When trigonal ZnBeSeTe (#156) (ε_biax = -0.5% in the (0001) plane) is calculated with PBEsol, the elastic stiffness constant C33 is 140.8 GPa, the elastic stiffness constant C44 is 27.19 GPa, the strain energy per atom is 0.732 meV per atom, the average in-plane stress (σxx + σyy)/2 (tensile > 0) is -0.742 GPa, the Hill-averaged Poisson ratio is 0.277 and the longitudinal sound velocity vl (polycrystalline) is 4.566 km/s.